DFT results

Task: estimate the DFT-r2SCAN result for Mg2Ag6Zn in P42/mnm.
Answer: states at the Fermi level 0.23 per eV per atom

Task: estimate the r²SCAN+rVV10 result for W3Te2Se2S2 in P3m1.
Answer: states at Fermi level with spin-orbit coupling 0.04 per eV per atom